non-crystalline Zr33.33O66.67, sulfur atom occupying an oxygen site (S_O)
functional: HSE06
remark: this method missed its lab check; a learned potential made the glass
trap level σ over sites (vertical transition +2 → +1, energies from Ev): 0.14 eV
trap level σ over sites (vertical transition +1 → +2, energies from Ev): 0.50 eV
trap level σ over sites (vertical transition +1 → 0, energies from Ev): 0.47 eV
trap level σ over sites (vertical transition 0 → +1, energies from Ev): 0.43 eV
trap level σ over sites (vertical transition -1 → 0, energies from Ev): 0.34 eV

amorphous SrTiO3, Ga on Ti's site
functional: HSE06
remark: this method missed its lab check; a learned potential made the glass; only 3 of 6 sites gave a value
trap level σ over sites (vertical transition -3 → -2, energies from Ev): 0.50 eV

amorphous WO3, Mo on W's site
functional: HSE06
remark: this method missed its lab check; a learned potential made the glass; only 2 of 6 sites gave a value
trap level σ over sites (vertical transition -2 → -1, energies from Ev): 0.25 eV

non-crystalline Si42.86N57.14, titanium atom occupying a silicon site (Ti_Si)
functional: HSE06
remark: this method missed its lab check in oxides; a learned potential made the glass
trap level σ over sites (vertical transition 0 → -1, energies from Ev): 0.37 eV
trap level σ over sites (vertical transition -1 → 0, energies from Ev): 0.29 eV

non-crystalline Si40N40O20, gold atom occupying a silicon site (Au_Si)
functional: HSE06
remark: this method missed its lab check in oxides; a learned potential made the glass; only 3 of 6 sites gave a value
trap level σ over sites (vertical transition 0 → -1, energies from Ev): 0.41 eV
trap level σ over sites (vertical transition -1 → 0, energies from Ev): 0.43 eV

non-crystalline Hf16.67Si16.67O66.67, tin atom occupying a silicon site (Sn_Si)
functional: HSE06
remark: this method missed its lab check; a learned potential made the glass; only 3 of 6 sites gave a value
trap level σ over sites (vertical transition 0 → -1, energies from Ev): 0.33 eV

non-crystalline Hf33.33O66.67, phosphorus atom occupying a hafnium site (P_Hf)
functional: HSE06
remark: this method missed its lab check; a learned potential made the glass
trap level σ over sites (vertical transition 0 → +1, energies from Ev): 0.36 eV
trap level σ over sites (vertical transition 0 → -1, energies from Ev): 0.30 eV
trap level σ over sites (vertical transition -1 → 0, energies from Ev): 0.29 eV

amorphous AlN, Al vacancy
functional: HSE06
remark: this method missed its lab check in oxides; a learned potential made the glass; only 2 of 6 sites gave a value
trap level σ over sites (vertical transition -1 → -2, energies from Ev): 0.19 eV